Formula  Space group  System  Method  Remark  Result
antifluorite dirubidium selenide  Fm-3m  free holes  HSE06 + spin-orbit coupling  The holes are so heavy that they may hop rather than move in bands, which the calculation assumes  Seebeck coefficient at 300 K (doping 1e+18 per cm³) 741 μV/K; Seebeck coefficient at 300 K (doping 1e+19 per cm³) 543 μV/K; Seebeck coefficient at 300 K (doping 1e+20 per cm³) 346 μV/K; Seebeck coefficient at 300 K (doping 1e+21 per cm³) 162 μV/K
KAuSe  Cmcm  free holes  HSE06 + spin-orbit coupling  -  Seebeck coefficient at 300 K (doping 1e+18 per cm³) 491 μV/K; Seebeck coefficient at 300 K (doping 1e+19 per cm³) 296 μV/K; Seebeck coefficient at 300 K (doping 1e+20 per cm³) 130 μV/K; Seebeck coefficient at 300 K (doping 1e+21 per cm³) 69 μV/K
YBO3 (yttrium orthoborate)  Cmcm  conduction-band electrons  HSE06 + spin-orbit coupling  -  Seebeck coefficient at 300 K (doping 1e+18 per cm³) -653 μV/K; Seebeck coefficient at 300 K (doping 1e+19 per cm³) -455 μV/K; Seebeck coefficient at 300 K (doping 1e+20 per cm³) -257 μV/K; Seebeck coefficient at 300 K (doping 1e+21 per cm³) -79 μV/K
LiSi (lithium monosilicide)  I41/a  free holes  r2SCAN + spin-orbit coupling  The undoped crystal's own electrons and holes change the coefficient by 10 μV/K or more up to 10¹⁹ per cm³ at 300 K, up to 10²⁰ at 600 K and up to 10²⁰ at 900 K, and the second set's often at heavier doping and lower temperature too. Those values, of which some even have their sign reversed, hang on the gap, and on giving electrons and holes the same relaxation time. r2SCAN usually makes a gap too narrow. HSE06 gives these bands a gap of 0.23 eV  Seebeck coefficient at 300 K (doping 1e+18 per cm³) -34 μV/K; Seebeck coefficient at 300 K (doping 1e+19 per cm³) 116 μV/K; Seebeck coefficient at 300 K (doping 1e+20 per cm³) 112 μV/K; Seebeck coefficient at 300 K (doping 1e+21 per cm³) 37 μV/K
Ge2Ta2O7  Cmc21  conduction-band electrons  HSE06 + spin-orbit coupling  -  Seebeck coefficient at 300 K (doping 1e+18 per cm³) -506 μV/K; Seebeck coefficient at 300 K (doping 1e+19 per cm³) -309 μV/K; Seebeck coefficient at 300 K (doping 1e+20 per cm³) -129 μV/K; Seebeck coefficient at 300 K (doping 1e+21 per cm³) -37 μV/K
orthorhombic zirconium(IV) molybdate  -  free holes  r2SCAN + spin-orbit coupling  -  Seebeck coefficient at 300 K (doping 1e+18 per cm³) 708 μV/K; Seebeck coefficient at 300 K (doping 1e+19 per cm³) 510 μV/K; Seebeck coefficient at 300 K (doping 1e+20 per cm³) 313 μV/K; Seebeck coefficient at 300 K (doping 1e+21 per cm³) 133 μV/K
SrSi7N10  Pc  free holes  r2SCAN + spin-orbit coupling  -  Seebeck coefficient at 300 K (doping 1e+18 per cm³) 642 μV/K; Seebeck coefficient at 300 K (doping 1e+19 per cm³) 444 μV/K; Seebeck coefficient at 300 K (doping 1e+20 per cm³) 251 μV/K; Seebeck coefficient at 300 K (doping 1e+21 per cm³) 86 μV/K
SrBiBS4  C2/m  conduction-band electrons  HSE06 + spin-orbit coupling  -  Seebeck coefficient at 300 K (doping 1e+18 per cm³) -616 μV/K; Seebeck coefficient at 300 K (doping 1e+19 per cm³) -418 μV/K; Seebeck coefficient at 300 K (doping 1e+20 per cm³) -223 μV/K; Seebeck coefficient at 300 K (doping 1e+21 per cm³) -51 μV/K
chalcopyrite cadmium silicon diarsenide  -  free holes  r2SCAN + spin-orbit coupling  -  Seebeck coefficient at 300 K (doping 1e+18 per cm³) 352 μV/K; Seebeck coefficient at 300 K (doping 1e+19 per cm³) 188 μV/K; Seebeck coefficient at 300 K (doping 1e+20 per cm³) 106 μV/K; Seebeck coefficient at 300 K (doping 1e+21 per cm³) 55 μV/K
CuAlGeS4  I-4  free holes  HSE06 + spin-orbit coupling  -  Seebeck coefficient at 300 K (doping 1e+18 per cm³) 673 μV/K; Seebeck coefficient at 300 K (doping 1e+19 per cm³) 476 μV/K; Seebeck coefficient at 300 K (doping 1e+20 per cm³) 289 μV/K; Seebeck coefficient at 300 K (doping 1e+21 per cm³) 139 μV/K
rhombohedral Sb2Te3  R-3m  holes  r2SCAN + spin-orbit coupling  The undoped crystal's own electrons and holes change the coefficient by 10 μV/K or more up to 10¹⁸ per cm³ at 300 K, up to 10¹⁹ at 600 K and up to 10²⁰ at 900 K, and the second set's often at heavier doping and lower temperature too. Those values hang on the gap, and on giving electrons and holes the same relaxation time. r2SCAN usually makes a gap too narrow. HSE06 gives these bands a gap of 0.04 eV  Seebeck coefficient at 300 K (doping 1e+18 per cm³) 256 μV/K; Seebeck coefficient at 300 K (doping 1e+19 per cm³) 250 μV/K; Seebeck coefficient at 300 K (doping 1e+20 per cm³) 116 μV/K; Seebeck coefficient at 300 K (doping 1e+21 per cm³) 28 μV/K
BaMg2Hf2O7  I4/mmm  free holes  r2SCAN + spin-orbit coupling  -  Seebeck coefficient at 300 K (doping 1e+18 per cm³) 655 μV/K; Seebeck coefficient at 300 K (doping 1e+19 per cm³) 457 μV/K; Seebeck coefficient at 300 K (doping 1e+20 per cm³) 261 μV/K; Seebeck coefficient at 300 K (doping 1e+21 per cm³) 82 μV/K
Ge3Te2Se  P-3m1  conduction-band electrons  r2SCAN + spin-orbit coupling  The undoped crystal's own electrons and holes change the coefficient by 10 μV/K or more up to 10¹⁸ per cm³ at 300 K, up to 10¹⁹ at 600 K and up to 10²⁰ at 900 K, and the second set's often at heavier doping and lower temperature too. Those values, of which some even have their sign reversed, hang on the gap, and on giving electrons and holes the same relaxation time. r2SCAN usually makes a gap too narrow. HSE06 gives these bands a gap of 0.29 eV  Seebeck coefficient at 300 K (doping 1e+18 per cm³) -135 μV/K; Seebeck coefficient at 300 K (doping 1e+19 per cm³) -224 μV/K; Seebeck coefficient at 300 K (doping 1e+20 per cm³) -134 μV/K; Seebeck coefficient at 300 K (doping 1e+21 per cm³) -73 μV/K
KZn(CO3)F  P-6c2  free holes  r2SCAN + spin-orbit coupling  -  Seebeck coefficient at 300 K (doping 1e+18 per cm³) 707 μV/K; Seebeck coefficient at 300 K (doping 1e+19 per cm³) 508 μV/K; Seebeck coefficient at 300 K (doping 1e+20 per cm³) 311 μV/K; Seebeck coefficient at 300 K (doping 1e+21 per cm³) 126 μV/K
Ta2PdSe6  C2/m  free holes  r2SCAN + spin-orbit coupling  The undoped crystal's own electrons and holes change the coefficient by 10 μV/K or more up to 10²⁰ per cm³ at 300 K, up to 10²⁰ at 600 K and up to 10²¹ at 900 K, and the second set's often at heavier doping and lower temperature too. Those values, of which some even have their sign reversed, hang on the overlap, and on giving electrons and holes the same relaxation time. r2SCAN can close a real gap  Seebeck coefficient at 300 K (doping 1e+18 per cm³) -15 μV/K; Seebeck coefficient at 300 K (doping 1e+19 per cm³) -15 μV/K; Seebeck coefficient at 300 K (doping 1e+20 per cm³) -14 μV/K; Seebeck coefficient at 300 K (doping 1e+21 per cm³) 3 μV/K
Li2O2 (dilithium peroxide)  P-6m2  conduction-band electrons  r2SCAN + spin-orbit coupling  -  Seebeck coefficient at 300 K (doping 1e+18 per cm³) -559 μV/K; Seebeck coefficient at 300 K (doping 1e+19 per cm³) -362 μV/K; Seebeck coefficient at 300 K (doping 1e+20 per cm³) -178 μV/K; Seebeck coefficient at 300 K (doping 1e+21 per cm³) -61 μV/K
paraelectric antimony sulphoiodide  -  free holes  r2SCAN + spin-orbit coupling  -  Seebeck coefficient at 300 K (doping 1e+18 per cm³) 620 μV/K; Seebeck coefficient at 300 K (doping 1e+19 per cm³) 422 μV/K; Seebeck coefficient at 300 K (doping 1e+20 per cm³) 233 μV/K; Seebeck coefficient at 300 K (doping 1e+21 per cm³) 88 μV/K
InAlN2  I-42d  electrons  HSE06 + spin-orbit coupling  -  Seebeck coefficient at 300 K (doping 1e+18 per cm³) -301 μV/K; Seebeck coefficient at 300 K (doping 1e+19 per cm³) -126 μV/K; Seebeck coefficient at 300 K (doping 1e+20 per cm³) -34 μV/K
RhAsS4  C2/m  free holes  r2SCAN + spin-orbit coupling  The undoped crystal's own electrons and holes change the coefficient by 10 μV/K or more up to 10¹⁹ per cm³ at 900 K, and the second set's often at heavier doping and lower temperature too. Those values hang on the gap, and on giving electrons and holes the same relaxation time. r2SCAN usually makes a gap too narrow. HSE06 gives these bands a gap of 1.41 eV  Seebeck coefficient at 300 K (doping 1e+18 per cm³) 713 μV/K; Seebeck coefficient at 300 K (doping 1e+19 per cm³) 515 μV/K; Seebeck coefficient at 300 K (doping 1e+20 per cm³) 319 μV/K; Seebeck coefficient at 300 K (doping 1e+21 per cm³) 140 μV/K
BaGa2O4 (barium gallate)  Cc  free holes  r2SCAN + spin-orbit coupling  The holes are so heavy that they may hop rather than move in bands, which the calculation assumes  Seebeck coefficient at 300 K (doping 1e+18 per cm³) 752 μV/K; Seebeck coefficient at 300 K (doping 1e+19 per cm³) 553 μV/K; Seebeck coefficient at 300 K (doping 1e+20 per cm³) 355 μV/K; Seebeck coefficient at 300 K (doping 1e+21 per cm³) 162 μV/K
Ba3P3N7  P2/c  free holes  HSE06 + spin-orbit coupling  -  Seebeck coefficient at 300 K (doping 1e+18 per cm³) 650 μV/K; Seebeck coefficient at 300 K (doping 1e+19 per cm³) 452 μV/K; Seebeck coefficient at 300 K (doping 1e+20 per cm³) 256 μV/K; Seebeck coefficient at 300 K (doping 1e+21 per cm³) 79 μV/K
CdMoTeO6 (cadmium telluromolybdate)  P-421m  conduction-band electrons  r2SCAN + spin-orbit coupling  -  Seebeck coefficient at 300 K (doping 1e+18 per cm³) -700 μV/K; Seebeck coefficient at 300 K (doping 1e+19 per cm³) -502 μV/K; Seebeck coefficient at 300 K (doping 1e+20 per cm³) -307 μV/K; Seebeck coefficient at 300 K (doping 1e+21 per cm³) -122 μV/K
Ag3NbS4  P-43m  holes  r2SCAN + spin-orbit coupling  -  Seebeck coefficient at 300 K (doping 1e+18 per cm³) 541 μV/K; Seebeck coefficient at 300 K (doping 1e+19 per cm³) 349 μV/K; Seebeck coefficient at 300 K (doping 1e+20 per cm³) 193 μV/K; Seebeck coefficient at 300 K (doping 1e+21 per cm³) 75 μV/K
baddeleyite-type titanium(IV) oxide  -  free holes  r2SCAN + spin-orbit coupling  -  Seebeck coefficient at 300 K (doping 1e+18 per cm³) 652 μV/K; Seebeck coefficient at 300 K (doping 1e+19 per cm³) 455 μV/K; Seebeck coefficient at 300 K (doping 1e+20 per cm³) 271 μV/K; Seebeck coefficient at 300 K (doping 1e+21 per cm³) 120 μV/K
Cu2HfSeS2  C2/m  electrons  HSE06 + spin-orbit coupling  -  Seebeck coefficient at 300 K (doping 1e+18 per cm³) -486 μV/K; Seebeck coefficient at 300 K (doping 1e+19 per cm³) -291 μV/K; Seebeck coefficient at 300 K (doping 1e+20 per cm³) -123 μV/K; Seebeck coefficient at 300 K (doping 1e+21 per cm³) -21 μV/K
cubic perovskite CsYbF3  Pm-3m  electrons  r2SCAN + spin-orbit coupling  The undoped crystal's own electrons and holes change the coefficient by 10 μV/K or more up to 10²⁰ per cm³ at 300 K, up to 10²⁰ at 600 K and up to 10²¹ at 900 K, and the second set's often at heavier doping and lower temperature too. Those values hang on the gap, and on giving electrons and holes the same relaxation time. r2SCAN can close a real gap. HSE06 gives these bands a gap of 1.18 eV  Seebeck coefficient at 300 K (doping 1e+18 per cm³) -40 μV/K; Seebeck coefficient at 300 K (doping 1e+19 per cm³) -40 μV/K; Seebeck coefficient at 300 K (doping 1e+20 per cm³) -39 μV/K; Seebeck coefficient at 300 K (doping 1e+21 per cm³) -14 μV/K
SrCa3Ti4O12  Pm  electrons  HSE06 + spin-orbit coupling  -  Seebeck coefficient at 300 K (doping 1e+18 per cm³) -593 μV/K; Seebeck coefficient at 300 K (doping 1e+19 per cm³) -396 μV/K; Seebeck coefficient at 300 K (doping 1e+20 per cm³) -212 μV/K; Seebeck coefficient at 300 K (doping 1e+21 per cm³) -82 μV/K
TiSnO3  P21/m  conduction-band electrons  r2SCAN + spin-orbit coupling  -  Seebeck coefficient at 300 K (doping 1e+18 per cm³) -692 μV/K; Seebeck coefficient at 300 K (doping 1e+19 per cm³) -494 μV/K; Seebeck coefficient at 300 K (doping 1e+20 per cm³) -299 μV/K; Seebeck coefficient at 300 K (doping 1e+21 per cm³) -124 μV/K
Sr2B2O5 (distrontium diborate)  P21/c  free holes  r2SCAN + spin-orbit coupling  The holes are so heavy that they may hop rather than move in bands, which the calculation assumes  Seebeck coefficient at 300 K (doping 1e+18 per cm³) 723 μV/K; Seebeck coefficient at 300 K (doping 1e+19 per cm³) 524 μV/K; Seebeck coefficient at 300 K (doping 1e+20 per cm³) 325 μV/K; Seebeck coefficient at 300 K (doping 1e+21 per cm³) 118 μV/K
La2PdS3  C2/c  free holes  HSE06 + spin-orbit coupling  -  Seebeck coefficient at 300 K (doping 1e+18 per cm³) 572 μV/K; Seebeck coefficient at 300 K (doping 1e+19 per cm³) 375 μV/K; Seebeck coefficient at 300 K (doping 1e+20 per cm³) 187 μV/K; Seebeck coefficient at 300 K (doping 1e+21 per cm³) 38 μV/K
MoTe2 (molybdenum(IV) telluride)  P-6m2  conduction-band electrons  r2SCAN + spin-orbit coupling  The undoped crystal's own electrons and holes change the coefficient by 10 μV/K or more up to 10¹⁹ per cm³ at 900 K, and the second set's often at heavier doping and lower temperature too. Those values hang on the gap, and on giving electrons and holes the same relaxation time. r2SCAN usually makes a gap too narrow. HSE06 gives these bands a gap of 1.17 eV  Seebeck coefficient at 300 K (doping 1e+18 per cm³) -638 μV/K; Seebeck coefficient at 300 K (doping 1e+19 per cm³) -440 μV/K; Seebeck coefficient at 300 K (doping 1e+20 per cm³) -245 μV/K; Seebeck coefficient at 300 K (doping 1e+21 per cm³) -84 μV/K
Ba3SnO  Imma  conduction-band electrons  HSE06 + spin-orbit coupling  -  Seebeck coefficient at 300 K (doping 1e+18 per cm³) -24 μV/K; Seebeck coefficient at 300 K (doping 1e+19 per cm³) -132 μV/K; Seebeck coefficient at 300 K (doping 1e+20 per cm³) -69 μV/K; Seebeck coefficient at 300 K (doping 1e+21 per cm³) -34 μV/K